DFT results

Within DFT (r2SCAN), trigonal intermetallic Hf2FeCu3Al2 [P3m1] is found to have a unit cell volume of 118.6 Å³ and a number of atoms in the cell of 8.